First-principles data

orthorhombic InGaS3 in Cmc21, orthorhombic, (010)-plane biaxial strain: -2.4%; r2SCAN+D3(BJ); longest distance from S to its first shell of neighbours: 2.638 Å; strain normal to the (010) plane: 1.988 %